Computed values

compound, space group, case, functional, result, expt.
"GaAs with 10^19.5 magnesium dopant atoms per cubic centimetre, synthesized at 550 °C with the anion share set to 0.3", -, -, r²SCAN, log₁₀(p/cm⁻³) 19.50; log10(compensating charge concentration [cm^-3]) 16.63; supersaturation of the dopant 0.338 eV, -
Tl2OsF6, C2/m, -, r2SCAN, E_f -1.99 eV atom⁻¹, -
K2NiF6, Fm-3m, -, r²SCAN+U, volume per atom 14.4 Å³/atom, -
ThAgAsO, P4/nmm, -, HSE06, calculated smallest direct gap 0.70 eV; volumetric mass density 9.81 g cm⁻³; signed distance to the hull of all other phases (positive above) -19 meV atom⁻¹, -
AlOI, "Pca21, orthorhombic", "gap: G0W0, wavelength: 230, thickness: 500", "r²SCAN+rVV10 with independent particles and G0W0's gap, at long wavelengths", n(0) (IPA) 1.83; static birefringence Δn (IPA) 0.145, -
Ba-I, -, uniaxially strained by +2.4% along [111], PBEsol, "bulk resistivity × MFP, basal plane 24.24 10⁻¹⁶ Ω m²; c-axis resistivity–mean free path product 22.81 10⁻¹⁶ Ω m²; elastic strain energy 2.479 meV atom⁻¹; uniaxial tensile stress (negative in compression) 0.551 GPa", -
BaIn2Cl6, R-3, -, PBEsol, volumetric mass density 2.84 g cm⁻³, -
α-GaN, -, -3% biaxial strain parallel to (0001), PBEsol, bulk modulus B_0 228 GPa, "unstrained GaN (wurtzite, P63mc): bulk modulus = 207 GPa (single crystal, X-ray diffraction)"